Simulation summary

When orthorhombic CeAu₄Si₂ (Cmmm) is calculated with PBE, the magnetic moment is 0.71 μB/formula unit.